Simulation summary

Compound  Space group  Functional  Sunlight absorbed by an opaque piece [%]  Daylight through a 10 nm film [%]  Width of hyperbolic range [eV]  Mean interband ε2 from 800 to 2500 nm
Sr3Al2Sn3  Cmcm  DFT (r2SCAN)  51  21  0.00  22
Y6NiTe5  C2/m  r2SCAN+rVV10  66  58  0.00  14
BiAs  R3m  r2SCAN+rVV10  32  6  0.00  52
TaCoAl  P-62m  DFT (r2SCAN)  44  16  0.00  25
CsBa2Mn2H11  I4/mmm  DFT (r2SCAN)  82  88  0.00  4.6
Sc2CSe  R-3m  DFT (r2SCAN)  63  35  0.00  3.6
FeRuS2  P-4m2  r2SCAN+rVV10  53  26  0.00  25
Sb8Se3  R-3m  r2SCAN+rVV10  40  9  0.00  28
AgBi2F11  Ibam  DFT (r2SCAN)  82  70  0.00  3.8
CuMgInF6  P42nm  DFT (r2SCAN)  95  93  0.00  0.77
Hg3Tl4O2  C2/m  r2SCAN+rVV10  55  27  0.00  12
Sr5Pb3  I4/mcm  DFT (r2SCAN)  53  20  0.00  9.1